Simulation summary

Formula & Symmetry & Case & Method & Remark & Result \\
\hline
TiO₂ (titanium(IV) oxide) & C2/m, No. 12 & - & r²SCAN & - & stiffness matrix element C11 310 GPa; stiffness matrix element C12 140 GPa; stiffness matrix element C13 145 GPa; stiffness matrix element C22 450 GPa; stiffness matrix element C23 91.3 GPa; stiffness matrix element C33 175 GPa \\
TlScSe₂ & R3̄m, No. 166 & - & r²SCAN+rVV10 & - & phonon contribution to the Helmholtz free energy (T = 50 K) 22 meV per atom; phonon contribution to the Helmholtz free energy (T = 100 K) 15 meV per atom; phonon contribution to the Helmholtz free energy (T = 200 K) -13 meV per atom; phonon contribution to the Helmholtz free energy (T = 298 K) -52 meV per atom; phonon contribution to the Helmholtz free energy (T = 600 K) -214 meV per atom; phonon contribution to the Helmholtz free energy (T = 1000 K) -490 meV per atom \\
CaAg₂ & Fd3̄m, No. 227 & - & r²SCAN & - & N_3d(E_F) of Ca in states/(eV·Ca atom) 0.65; N_4d(E_F) of Ag in states/(eV·Ag atom) 0.065 \\
Ti₂RuPt₅ & Pbam, No. 55 & Mössbauer signal from 99Ru nuclei & r²SCAN & - & Ru Mössbauer isomer shift with respect to ruthenium metal -0.24 mm/s; Ru quadrupole interaction eQV_zz -0.26 mm/s; electric field gradient V_zz at Ru -3.35 ×10²¹ V/m²; quadrupole asymmetry parameter for ruthenium 0.10 \\
Ca₃Mn₂O₆ & I4/mmm, No. 139 & - & r²SCAN+U & - & Pugh's ductility index (B/G) 1.67; longitudinal wave velocity 7.82 km/s; transverse elastic wave velocity v_t 4.51 km/s; mean sound velocity v_m 5.01 km/s; θ_Debye 649 K; minimum lattice thermal conductivity 1.8 W/mK \\
GaPO₄ (gallium(III) phosphate) & P2₁, No. 4 & - & r²SCAN & - & Pugh's ductility index (B/G) 1.53; longitudinal wave velocity 3.75 km/s; transverse elastic wave velocity v_t 2.22 km/s; mean sound velocity v_m 2.46 km/s; θ_Debye 297 K; minimum lattice thermal conductivity 0.75 W/mK \\
Ti₂NbMo₅ & P4₂/mmc, No. 131 & - & optB88-vdW & doubtful: it includes the strain energy of another functional's geometry & enthalpy of formation -0.1 eV atom⁻¹ \\
CuV₃(PO₄)₆ & R3, No. 146 & - & r²SCAN & - & electron mass parallel to the c-axis 43 m_e \\
Sr6NbO8 & Fm-3m & (111) surface, ending in half a plane of Sr over O, from the bulk band edges & r²SCAN & - & surface EA 2.2 eV \\
K₃TaTe₃S & R3m, No. 160 & - & r²SCAN+rVV10 shifted to the HSE06 gap & - & ordinary-ray index of refraction at a wavelength of 589 nm 2.89; refractive index at 589 nm for light polarized along c 2.40 \\
IrF₄ (iridium(IV) fluoride) & Fdd2, No. 43 & - & HSE06 & - & largest unsigned sphere-projected magnetic moment among iridium sites 0.48 μB; largest unsigned sphere-projected magnetic moment among fluorine sites 0.10 μB \\
Ca₇Mg₃ & C2/m, No. 12 & - & r²SCAN & - & volume-normalized absorption cross section of a small nanosphere in water (400–700 nm) 61 μm²/μm³; volume-normalized absorption cross section of a small nanosphere in water (700–1350 nm) 4.5 μm²/μm³ \\
Tl₂VCl₃F & Immm, No. 71 & - & r²SCAN+U+rVV10 & elastically unstable & ρ 5.80 g/cm^3 \\
Bi2ZnCoO6 & R3 & - & r²SCAN+U & - & VB1–VB2 splitting in the spin channel of the VBM 0.02 eV \\
MnCo & Imma, No. 74 & - & r²SCAN & - & shear modulus 84.2 GPa; modulus of elasticity in tension 210 GPa; negative ratio of transverse to axial strain 0.25; ρ 7.63 g/cm^3; bulk modulus under hydrostatic loading 139 GPa; universal anisotropy index A^U 0.90 \\
SnZrO₃ & Amm2, No. 38 & -0.5% (010) biaxial strain & HSE06+BSE & - & index of refraction at 589 nm (excitons included) 2.618 \\
CaGa2S2Te2 & C2 & - & PBEsol & - & CBM effective mass 0.45 m_e \\
Nb₄C₂AsS & P6̄m2, No. 187 & - & r²SCAN & - & L* (CIELAB colour) 78; redness (a*) 2; color parameter b* 10; CIELAB chroma C* 10 \\
Ni₂InSe₂S & Cc, No. 9 & - & r²SCAN & - & compression modulus 62 GPa \\
BaCr₄InO₇ & F4̄3m, No. 216 & - & PBEsol & - & enthalpy of formation -1.6 eV atom⁻¹ \\
LaMgTe₂ & Amm2, No. 38 & - & r²SCAN+rVV10 & - & density of states at the Fermi level with spin-orbit coupling 0.12 per eV per atom \\
CaGa₂P₂ & P6₃/mmc, No. 194 & Hᵢ & r²SCAN with HSE06 band edges & - & (0/−1) defect level above the top of the valence band 0.01 eV; (0/−1) defect level below the bottom of the conduction band 0.75 eV \\
bismuth tungsten tellurium oxide glass (W/(Bi+W+Te) = 0.4, Te/(Bi+W+Te) = 0.14) & - & - & r²SCAN+rVV10 & a learned potential made the glass & average Born dynamical charge of bismuth 4.51 e; average Born dynamical charge of oxygen -2.14 e; average Born dynamical charge of tellurium 3.82 e; average Born dynamical charge of tungsten 5.15 e \\
Ba3Ge2B6O16 & P-1 & at 300 K & r²SCAN & - & κ_L along a in a single 100 nm grain 2.0 W/mK; lattice thermal conductivity along the b axis within a single 100 nm grain 1.0 W/mK; κ_L ∥ c (within one 100 nm grain) 1.9 W/mK \\
CaNi₃Al₂ & P6/mmm, No. 191 & - & PBEsol+DMFT & - & maximum dynamically screened moment of a d shell in the paramagnetic state 0.032 μB; maximum equal-time d-shell moment 0.943 μB; mass enhancement m*/m 1.170 \\
SbCl₃F₂ (antimony trichloride difluoride) & I4̄, No. 82 & - & HSE06 & - & calculated smallest valence-to-conduction band separation at the same k-point 3.42 eV; calculated SOC-corrected band gap 3.35 eV; calculated E_g^dir (with SOC) 3.40 eV \\
SrRu₂Pb₂ & I4/mmm, No. 139 & - & LDA & without LO-TO splitting & top zone-centre optical mode 207 1/cm \\
BeHCl & Cmc2₁, No. 36 & - & r²SCAN+rVV10 & - & E_hull 0.0 meV per atom; crystal binding energy relative to isolated atoms 3.41 eV atom⁻¹; ρ 1.78 g/cm^3 \\
Sr₄Bi₂S & I4/mmm, No. 139 & - & r²SCAN+rVV10 & - & ρ 5.07 g/cm^3; E_hull (compound itself excluded from the hull) 77 meV per atom; crystal binding energy relative to isolated atoms 3.70 eV atom⁻¹ \\
Ti2Ta4Si3C3 & C2/c & - & r²SCAN & - & N_3d(E_F) of Ti in states/(eV·Ti atom) 0.81; N_5d(E_F) of Ta in states/(eV·Ta atom) 0.64; N_3p(E_F) of Si in states/(eV·Si atom) 0.27; N_2p(E_F) of C in states/(eV·C atom) 0.065 \\
Nb₂CH & P3̄m1, No. 164 & - & PBEsol & - & enthalpy of formation -0.6 eV atom⁻¹ \\
Ti₂VTc (331) & Fm3̄m, No. 225 & - & r²SCAN & - & surface energy 2.5 J m-2 \\